Computed values

IrIn2 in C2/m, +1.5% biaxial strain in the (001) plane by PBEsol -> lowest optical phonon at the zone centre (negative if imaginary) 83.44 cm⁻¹
Ag₂F₃ in P4mm, #99 by r2SCAN -> net magnetic moment 0.00 μB per atom
sillimanite (Al₂SiO₅) in Pnma, #62, vanadium substitutional on Si, 1 in 4 by r2SCAN+D3(BJ)-ATM -> net spin moment of the cell 1 μB, largest spin moment on one atom 0.757 μB
Be2PH in Pm by r2SCAN -> volume 11.1 Å³ per atom
Rh(100) on a NiO(100) substrate by r2SCAN+rVV10 with HSE06 band edges (remark: this method failed a lab check: a barrier's change between two metals on one substrate) -> electron barrier 2.73 eV, hole barrier 1.89 eV
Cd4Te3Se in Pmm2 by r2SCAN and r2SCAN+rVV10 -> static dielectric constant 10.5
calcium monophosphide in P6̄2m, #189 by r2SCAN -> elastic constant (C11) 106 GPa, elastic constant (C12) 38.0 GPa, elastic constant (C13) 26.9 GPa, elastic constant (C33) 114 GPa, elastic constant (C44) 35.6 GPa
K2MnCrCl6 in I4/m by r2SCAN+U+rVV10 -> electrons per atom (filled shells, Cl 3p) 5.7, band centre from the valence band top (filled shells, Cl 3p) -3.46 eV
Sc₅Cu₂Sb in I4/mcm, #140 by r2SCAN -> absorption of a small sphere in water (400 to 700 nm) 22 μm²/μm³, absorption of a small sphere in water (700 to 1350 nm) 6.8 μm²/μm³
TiNb12In3 in Pmmm by r2SCAN -> states at the Fermi level 1.22 per eV per atom
MnNbO₄ in C2/m, #12 by r2SCAN+U -> elastic constant (C46) -2.0 GPa
MgScNO in P4/mmm, #123 by PBEsol -> calculated band gap 0.78 eV
BeB4 in Pnma by r2SCAN -> formation energy 0.09 eV per atom [observed: BeB4 (phase not stated): formation enthalpy -20.8 kcal/mol (298 K)]
CeCo4B4-type YRh₄B₄ by r2SCAN -> permittivity at 633 nm (ε2) 19
Cr₂SiOSe₄ in R3m, #160 by r2SCAN+rVV10 -> largest atomic moment 2.99 μB, magnetisation 0.08 T, lead of parallel spins over the best other order -3 meV per magnetic atom
Y₃Ni₇Ga₂ in R3̄m, #166 by r2SCAN (remark: metallic, and in good metals electrons carry most of the heat) -> bulk over shear modulus 2.14, longitudinal sound speed 5.34 km/s, transverse sound speed 2.86 km/s, mean sound speed 3.20 km/s, Debye temperature 387 K, minimum lattice thermal conductivity 1.0 W/(m K)
Pt(001) deposited on RuO₂(101) by r2SCAN+rVV10 -> work of separation 2.37 J/m², work of adhesion (at most twice the metal's surface energy) 2.37 J/m², contact angle 93 degrees, spacing 1.68 Å
ScMg2Zn in Cmcm by r2SCAN -> field gradient Vzz (Sc) -1.21 ×10²¹ V/m², field gradient's asymmetry (Sc) 0.51, quadrupole coupling size (Sc) 6.46 MHz, highest NQR line (Sc) 1.35 MHz, field gradient Vzz (Mg) 0.80 ×10²¹ V/m², field gradient's asymmetry (Mg) 0.74
HfMoSn₂S₈ in C2/m, #12, +1.5% biaxial strain in the (010) plane by PBEsol -> calculated band gap 0.00 eV
MgPd₆Zn₅ in Cmmm, #65 by r2SCAN -> mean interband ε2 from 800 to 2500 nm 15
PuBr₃Cl in Imma, #74 by r2SCAN+rVV10 -> electron density of states mass 5.1 m_e, effective density of conduction states at 300 K 2.9e+20 per cm³, distance to the next conduction band of its spin 0.03 eV, hole mass 5.7 m_e, hole density of states mass 5.3 m_e, effective density of valence states at 300 K 3e+20 per cm³
Zr₂Nb₂Rh in I4/mmm, #139 by r2SCAN -> colour CIELAB (L*) 82, colour CIELAB (a*) 1, colour CIELAB (b*) 2, colour CIELAB (C*) 3
La₂Rh₂Ag in Immm, #71 by r2SCAN -> mean Bader charge (La) 1.36 e, mean Bader charge (Rh) -1.10 e, mean Bader charge (Ag) -0.52 e
AuGeAs₂ in I4̄2d, #122, neutral Au-site vacancy, 32-atom cell, from the pure elements by HSE06 (remark: doubtful: it includes the strain energy of another functional's geometry) -> formation energy 1.27 eV